## Sn7GeAs8Se8 (space group P2)
r2SCAN+D3(BJ) results
mean nearest-neighbour (NN) distance of germanium for a coordination number of 4: 2.436 Å
mean nearest-neighbour (NN) distance of tin for a coordination number of 4: 2.597 Å

## Cu₄SnGeS₆ (space group P1, #1), 1 + 1 superlattice
PBEsol results
mean nearest-neighbour (NN) distance of germanium for a coordination number of 4: 2.294 Å